First-principles data

Compound; Space group; Case; Theory; Remark; Result
barium calcium fluoride Ba₂CaF₆; Immm, #71; -; SevenNet-0 (machine-learned potential); -; "modulus of rigidity (Hill average) 11.82 GPa; VRH Young's modulus 33.08 GPa; ν_VRH 0.399; polycrystalline longitudinal sound velocity 4.041 km/s; shear sound speed (polycrystalline) 1.658 km/s; Debye temperature from elastic constants 211.7 K"
Pb2Sn4TeSSe4; Cmmm; -; DFT-PBEsol; -; "modulus of rigidity (Hill average) 28.41 GPa; VRH Young's modulus 72.32 GPa; ν_VRH 0.273; polycrystalline longitudinal sound velocity 3.646 km/s; shear sound speed (polycrystalline) 2.038 km/s; Debye temperature from elastic constants 223.5 K"
sodium silver strontium sulfide NaAg₃Sr₂S₄; Cm, #8; -; PET-OMat-S (machine-learned potential); -; "modulus of rigidity (Hill average) 23.39 GPa; VRH Young's modulus 60.42 GPa; ω_max(Γ) of the simulation cell 259.9 cm⁻¹; ν_VRH 0.292; polycrystalline longitudinal sound velocity 4.127 km/s; shear sound speed (polycrystalline) 2.239 km/s"
intermetallic CoAg₂Sn₄; C2/m, #12; on the lattice of PdAg2Sn4; PET-OMat-S (machine-learned potential); -; "modulus of rigidity (Hill average) 21.67 GPa; VRH Young's modulus 56.21 GPa; ν_VRH 0.297; polycrystalline longitudinal sound velocity 3.129 km/s; shear sound speed (polycrystalline) 1.683 km/s; Debye temperature from elastic constants 196.0 K"
V₃IrGeSi₃; R3, #146; -; PET-OMat-S (machine-learned potential); -; "modulus of rigidity (Hill average) 92.94 GPa; VRH Young's modulus 237.4 GPa; elastic constant C11 311.8 GPa; elastic constant C12 110.3 GPa; elastic constant C13 118.2 GPa; elastic constant C33 282.8 GPa"
intermetallic La₃Sn; I4/mmm, #139; -; PET-OMAD-S (machine-learned potential); -; "modulus of rigidity (Hill average) 17.92 GPa; VRH Young's modulus 47.40 GPa; elastic constant C11 64.08 GPa; elastic constant C12 49.87 GPa; elastic constant C13 27.65 GPa; elastic constant C33 65.29 GPa"
sodium tungsten oxide Na₄WO₅; I4, #79; -; SevenNet-l3i5 (machine-learned potential); -; "modulus of rigidity (Hill average) 23.30 GPa; VRH Young's modulus 58.82 GPa; elastic constant C11 87.87 GPa; elastic constant C12 29.12 GPa; elastic constant C13 37.25 GPa; elastic constant C33 36.05 GPa"
Hf2WRu; P4/mmm; -; SevenNet-l3i5 (machine-learned potential); -; "modulus of rigidity (Hill average) 34.55 GPa; VRH Young's modulus 97.00 GPa; elastic constant C11 232.7 GPa; elastic constant C12 149.4 GPa; elastic constant C13 135.8 GPa; elastic constant C33 209.3 GPa"
intermetallic Rh₄NiCu; P3m1, #156; -; PET-OMat-S (machine-learned potential); -; "modulus of rigidity (Hill average) 85.37 GPa; VRH Young's modulus 225.5 GPa; elastic constant C11 356.2 GPa; elastic constant C12 147.3 GPa; elastic constant C13 135.0 GPa; elastic constant C33 339.1 GPa"
scandium gallium copper oxide ScGaCu₂O₄; P3̄m1, #164; 1 + 1 superlattice; PET-MAD-S 1.6 (machine-learned potential); -; "modulus of rigidity (Hill average) 56.05 GPa; VRH Young's modulus 150.2 GPa; ω_max(Γ) of the simulation cell 746.5 cm⁻¹; ν_VRH 0.340; polycrystalline longitudinal sound velocity 6.561 km/s; shear sound speed (polycrystalline) 3.231 km/s"
Li₂Al₂SeS₃; P1, #1; P1 order with 58% unlike pairs; PET-OMAD-S (machine-learned potential); -; "modulus of rigidity (Hill average) 19.97 GPa; VRH Young's modulus 52.22 GPa; ω_max(Γ) of the simulation cell 515.4 cm⁻¹; relative energy vs. C2 ordering 71.83 meV/atom; ν_VRH 0.307; polycrystalline longitudinal sound velocity 5.353 km/s"
intermetallic Ni₃Au₂Ga; Cmmm, #65; -; PET-OMat-S (machine-learned potential); -; "modulus of rigidity (Hill average) 45.46 GPa; VRH Young's modulus 124.6 GPa; ν_VRH 0.370; polycrystalline longitudinal sound velocity 4.124 km/s; shear sound speed (polycrystalline) 1.873 km/s; Debye temperature from elastic constants 263.0 K"
intermetallic MgCo₄In₃; P4/mmm, #123; -; MACE-MPA-0 (machine-learned potential); -; "modulus of rigidity (Hill average) 57.09 GPa; VRH Young's modulus 146.8 GPa; elastic constant C11 212.1 GPa; elastic constant C12 35.59 GPa; elastic constant C13 94.57 GPa; elastic constant C33 153.7 GPa"
Cs3BAs2; C2/c; -; DFT-PBEsol; -; "modulus of rigidity (Hill average) 6.45 GPa; VRH Young's modulus 16.94 GPa; ν_VRH 0.313; polycrystalline longitudinal sound velocity 2.403 km/s; shear sound speed (polycrystalline) 1.253 km/s; Debye temperature from elastic constants 124.5 K"
Ca₂SbH; P4/nmm, #129; -; PET-OMat-S (machine-learned potential); -; "modulus of rigidity (Hill average) 30.06 GPa; VRH Young's modulus 72.44 GPa; elastic constant C11 72.87 GPa; elastic constant C12 27.08 GPa; elastic constant C13 15.58 GPa; elastic constant C33 108.5 GPa"
SnC2N2Se2; P-1; -; rVV10; -; "modulus of rigidity (Hill average) 7.66 GPa; VRH Young's modulus 20.07 GPa; ν_VRH 0.310"
intermetallic MnNi₂In₃; P4/mmm, #123; -; MACE-MPA-0 (machine-learned potential); -; "modulus of rigidity (Hill average) 29.03 GPa; VRH Young's modulus 78.95 GPa; elastic constant C11 110.7 GPa; elastic constant C12 84.16 GPa; elastic constant C13 86.93 GPa; elastic constant C33 106.5 GPa"
CuAlSTe; Cc, #9; -; PET-OMat-S (machine-learned potential); -; "modulus of rigidity (Hill average) 27.37 GPa; VRH Young's modulus 71.71 GPa; ν_VRH 0.310; polycrystalline longitudinal sound velocity 4.679 km/s; shear sound speed (polycrystalline) 2.455 km/s; Debye temperature from elastic constants 288.0 K"
magnesium cadmium mercury telluride MgCd₃Hg₂Te₆; C2, #5; -; PET-OMat-S (machine-learned potential); -; "modulus of rigidity (Hill average) 12.70 GPa; VRH Young's modulus 33.85 GPa; ν_VRH 0.333; polycrystalline longitudinal sound velocity 2.946 km/s; shear sound speed (polycrystalline) 1.475 km/s; Debye temperature from elastic constants 148.8 K"
Mg₂Hg₂S₃Se; Cmm2, #35; -; DFT-r2SCAN; -; "modulus of rigidity (Hill average) 16.29 GPa; VRH Young's modulus 44.55 GPa; ν_VRH 0.367; polycrystalline longitudinal sound velocity 3.887 km/s; shear sound speed (polycrystalline) 1.781 km/s"
titanium molybdenum germanide Ti₃MoGe₂; P3̄m1, #164; -; PET-OMat-S (machine-learned potential); -; "modulus of rigidity (Hill average) 53.27 GPa; VRH Young's modulus 143.3 GPa; elastic constant C11 236.3 GPa; elastic constant C12 146.8 GPa; elastic constant C13 64.97 GPa; elastic constant C33 359.3 GPa"
CsHg₄P₂As; P4/mmm, #123; -; DFT-PBEsol; -; "modulus of rigidity (Hill average) 6.71 GPa; VRH Young's modulus 18.57 GPa; elastic constant C11 41.44 GPa; elastic constant C12 28.40 GPa; elastic constant C13 20.73 GPa; elastic constant C33 28.71 GPa"
vanadium cobalt germanide V₃Co₄Ge₄; Immm, #71; -; PET-OMat-S (machine-learned potential); -; "modulus of rigidity (Hill average) 60.10 GPa; VRH Young's modulus 160.8 GPa; ν_VRH 0.338; polycrystalline longitudinal sound velocity 5.637 km/s; shear sound speed (polycrystalline) 2.788 km/s; Debye temperature from elastic constants 393.7 K"
intermetallic CrMn₂Ni; Fm3̄m, #225; -; DFT-PBEsol; doubtful: the cell is unstable against strain in DFT; "modulus of rigidity (Hill average) 53.02 GPa; VRH Young's modulus 144.7 GPa; elastic constant C11 195.9 GPa; elastic constant C12 168.3 GPa; elastic constant C44 118.6 GPa; ν_VRH 0.364"